Computed values

[r²SCAN+rVV10] MgZn3Te4 (space group I-42m), at 300 K: 50% thermal conductivity accumulation frequency = 29 cm⁻¹, 90% thermal conductivity accumulation frequency = 66 cm⁻¹
[r²SCAN+U] InMoO₄ (indium molybdenum oxide) (space group C2/c, No. 15), T = 300 K: 50% thermal conductivity accumulation frequency = 66 cm⁻¹, 90% thermal conductivity accumulation frequency = 292 cm⁻¹
[r²SCAN+U] calcium ferrite (space group Pnma, No. 62), T = 600 K: 50% thermal conductivity accumulation frequency = 99 cm⁻¹, 90% thermal conductivity accumulation frequency = 250 cm⁻¹
[r²SCAN] Ag2O3 (space group Fdd2), at 600 K: 50% thermal conductivity accumulation frequency = 69 cm⁻¹, 90% thermal conductivity accumulation frequency = 138 cm⁻¹
[r²SCAN] SrAc2H4S2 (space group I4/mmm), at 300 K: 50% thermal conductivity accumulation frequency = 58 cm⁻¹, 90% thermal conductivity accumulation frequency = 111 cm⁻¹
[r²SCAN] MnFeGe (space group P-3m1), at 600 K: 50% thermal conductivity accumulation frequency = 79 cm⁻¹, 90% thermal conductivity accumulation frequency = 199 cm⁻¹
[r²SCAN] BaB₂S₄ (space group Cc, No. 9), T = 600 K: 50% thermal conductivity accumulation frequency = 42 cm⁻¹, 90% thermal conductivity accumulation frequency = 348 cm⁻¹
[r²SCAN+U] NbV3O8 (space group Cm), at 300 K: 50% thermal conductivity accumulation frequency = 72 cm⁻¹, 90% thermal conductivity accumulation frequency = 229 cm⁻¹
[r²SCAN+rVV10] BiSe2 (space group C2/m), at 300 K: 50% thermal conductivity accumulation frequency = 28 cm⁻¹, 90% thermal conductivity accumulation frequency = 88 cm⁻¹
[r²SCAN+U] LaMnO4 (space group I41/amd), at 300 K: 50% thermal conductivity accumulation frequency = 61 cm⁻¹, 90% thermal conductivity accumulation frequency = 157 cm⁻¹
[r²SCAN] Ag₂MnSnS₄ (silver manganese tin sulfide) (space group I4̄, No. 82), T = 300 K: 50% thermal conductivity accumulation frequency = 22 cm⁻¹, 90% thermal conductivity accumulation frequency = 92 cm⁻¹
[r²SCAN+U] CsCrV₂O₇ (cesium chromium vanadium oxide) (space group P2/c, No. 13), T = 300 K: 50% thermal conductivity accumulation frequency = 67 cm⁻¹, 90% thermal conductivity accumulation frequency = 295 cm⁻¹
[r²SCAN] Er3Au3Sb4 (space group I-43d), at 300 K: 50% thermal conductivity accumulation frequency = 25 cm⁻¹, 90% thermal conductivity accumulation frequency = 70 cm⁻¹
[r²SCAN+U+rVV10] NiMn₂O₈ (nickel manganese oxide) (space group P3̄, No. 147), T = 300 K: 50% thermal conductivity accumulation frequency = 55 cm⁻¹, 90% thermal conductivity accumulation frequency = 158 cm⁻¹
[r²SCAN] La₂OS₂ (space group Cmc2₁, No. 36), T = 300 K: 50% thermal conductivity accumulation frequency = 47 cm⁻¹, 90% thermal conductivity accumulation frequency = 150 cm⁻¹
[r²SCAN+rVV10] CsBiZnTe₃ (cesium bismuth zinc telluride) (space group Cmcm, No. 63), T = 300 K: 50% thermal conductivity accumulation frequency = 28 cm⁻¹, 90% thermal conductivity accumulation frequency = 86 cm⁻¹
[r²SCAN] YHfSbO₆ (space group P3̄1c, No. 163), T = 300 K: 50% thermal conductivity accumulation frequency = 61 cm⁻¹, 90% thermal conductivity accumulation frequency = 172 cm⁻¹
[r²SCAN+rVV10] AgAlGeSe₄ (space group I4̄, No. 82), T = 300 K: 50% thermal conductivity accumulation frequency = 26 cm⁻¹, 90% thermal conductivity accumulation frequency = 71 cm⁻¹
[r²SCAN] BaMg5Si3 (space group Cmcm), at 600 K: 50% thermal conductivity accumulation frequency = 58 cm⁻¹, 90% thermal conductivity accumulation frequency = 232 cm⁻¹
[r²SCAN+rVV10] ordered Sr₀.₂₅Ca₀.₇₅Te (space group Cmmm, No. 65), T = 600 K: 50% thermal conductivity accumulation frequency = 44 cm⁻¹, 90% thermal conductivity accumulation frequency = 89 cm⁻¹
[r²SCAN] AgCrHfS₄ (silver chromium hafnium sulfide) (space group Imma, No. 74), T = 600 K: 50% thermal conductivity accumulation frequency = 37 cm⁻¹, 90% thermal conductivity accumulation frequency = 164 cm⁻¹
[r²SCAN] SrVSeO₆ (space group P3̄1c, No. 163), T = 300 K: 50% thermal conductivity accumulation frequency = 69 cm⁻¹, 90% thermal conductivity accumulation frequency = 172 cm⁻¹
[r²SCAN] KSmP₂S₆ (space group P2₁, No. 4), T = 300 K: 50% thermal conductivity accumulation frequency = 31 cm⁻¹, 90% thermal conductivity accumulation frequency = 59 cm⁻¹
[r²SCAN] Zn₂MnS₃ (zinc manganese sulfide) (space group Cc, No. 9), T = 300 K: 50% thermal conductivity accumulation frequency = 50 cm⁻¹, 90% thermal conductivity accumulation frequency = 83 cm⁻¹